Computed values

DFT-r2SCAN predicts that a P2O5/GaN gate stack (remark: a learned potential made the glass) has a density ρ of the insulating film of 1.923 g/cm3 and an insulator's high-frequency relative permittivity ε_∞ of 1.993.
DFT-r2SCAN gives a Ge0.9Al0.1O1.95/GaN gate stack (remark: a learned potential made the glass) a density ρ of the insulating film of 3.483 g/cm3 and an insulator's high-frequency relative permittivity ε_∞ of 2.551.
DFT-r2SCAN predicts that a Si0.6Al0.4O1.54N0.17/GaN gate stack (remark: a learned potential made the glass) has a density ρ of the insulating film of 2.423 g/cm3 and an insulator's high-frequency relative permittivity ε_∞ of 2.402.
DFT-r2SCAN predicts that amorphous HfO2 on SiGe3 (remark: a learned potential made the glass; this method failed its lab check) has a density ρ of the insulating film of 8.912 g/cm3 and an insulator's high-frequency relative permittivity ε_∞ of 4.128.
DFT-r2SCAN predicts that a Mg0.7Tb0.3O1.15/GaN gate stack (remark: a learned potential made the glass) has a density ρ of the insulating film of 4.920 g/cm3 and an insulator's high-frequency relative permittivity ε_∞ of 3.271.